With r²SCAN, we obtain for CuMoO4-III(10-1) surface (space group P-1, No. 2) a surface energy γ of 0.64 J/m².
With r²SCAN+rVV10, we obtain for Y2TeSe2(010) surface (space group Immm, No. 71) a surface energy γ of 0.51 J/m².
With PBEsol, we obtain for the (010) surface of Mn2GeO4 (space group Pbam) (9.3 Å film) (remark: not the ground state) a surface energy γ of 0.93 J/m².
Calculations on columbite-type MgNb2O6(010) surface (6 O termination above Mg) with r²SCAN yield a surface energy γ of 1.06 J/m².